compound	space group	theory	remark	magnetic moment [μB per formula unit]
rhombohedral Ni₃Cr	R3̄m, no. 166	DFT (PBEsol)	another spin order may be lower	2.05
triclinic Y₂Ga₃Al₃B₈O₂₄	P1, no. 1	HSE06 hybrid DFT	-	0.00
Ba2LaRh	P4/nmm	r2SCAN meta-GGA	-	0.07
tetragonal lithium manganese(III) oxide	-	r2SCAN+U	-	0.00
CeGeSi	I41md	r2SCAN meta-GGA	the magnetic order is undecided	0.00
rhombohedral PdFe₇	R3̄m, no. 166	r2SCAN meta-GGA	another spin order may be lower	19.84
trigonal Sn₂VS₃Se₃	P3m1, no. 156	r2SCAN meta-GGA	another spin order may be lower	1.02
rhombohedral AlGaSc₂S₆	R3m, no. 160	HSE06+D3	-	0.00
tetragonal SnPb₂Na	P4/mmm, no. 123	DFT (PBE)	-	0.00
orthorhombic CuY₂S	Cmcm, no. 63	r2SCAN meta-GGA	-	0.00
cubic OsNiTa₆	Pm3̄, no. 200	r2SCAN meta-GGA	-	0.00
Rh2VSn	I4/mmm	r2SCAN meta-GGA	the magnetic order is undecided	1.86
tetragonal TaIrO₄	I4₁md, no. 109	r2SCAN meta-GGA	-	0.00
tetragonal PbNaOBr	P4/nmm, no. 129	r2SCAN+rVV10	-	0.00
hexagonal ReScSi	P6̄2m, no. 189	r2SCAN meta-GGA	-	0.00
orthorhombic CoBaO₂	Cmcm, no. 63	HSE06 hybrid DFT	other calculations of this phase find no net moment	1.0